## UAl2 in Fd-3m
r2SCAN results
N(E<sub>F</sub>) with SOC: 1.51 per eV per atom

## Co<sub>5</sub>RhPt<sub>6</sub> in No. 71
r2SCAN results
N(E<sub>F</sub>) with SOC: 0.57 per eV per atom
cohesive energy including spin-orbit coupling: 5.06 eV/atom

## Ca<sub>3</sub>Sn<sub>4</sub> in No. 71
r2SCAN results
N(E<sub>F</sub>) with SOC: 0.38 per eV per atom

## ZrTa2Ga in Cmcm
r2SCAN results
N(E<sub>F</sub>) with SOC: 0.86 per eV per atom

## MnPd<sub>7</sub>As<sub>2</sub>Te<sub>2</sub> in No. 139
r2SCAN results
N(E<sub>F</sub>) with SOC: 0.38 per eV per atom

## Fe4NiPt3 in C2/m
r2SCAN results
N(E<sub>F</sub>) with SOC: 0.54 per eV per atom
cohesive energy including spin-orbit coupling: 5.08 eV/atom

## Au<sub>4</sub>SnGe<sub>2</sub> in No. 12
r2SCAN results
N(E<sub>F</sub>) with SOC: 0.35 per eV per atom

## Zr<sub>2</sub>Ni<sub>2</sub>SnSb in No. 122
r2SCAN results
N(E<sub>F</sub>) with SOC: 0.41 per eV per atom